According to r2SCAN, hexagonal Li2O2 has a cell volume V of 63.68 Å³ and a number of formula units Z of 2.
According to r2SCAN, MgZrRu4 (F-43m) has a volume of the unit cell (Z = 4) of 383.6 Å³ and a volume per atom of 15.98 Å³.
At the r2SCAN level, hexagonal Ag3 B1 Ca1 (P-6m2, No. 187) shows a unit cell volume of 92.36 Å³ and a number of formula units Z of 1.
According to PET-OMat-S (machine-learned potential), Cu6Ru6Nb3Ir (P3m1) has a volume of the unit cell (Z = 1) of 226.4 Å³ and a volume per atom of 14.15 Å³.